First-principles data

Crystal & Space group & Functional & Hole effective mass along [101] [m0] \\
\hline
MnPuCl5 & C2/c & r2SCAN+U+rVV10 & 9.5 \\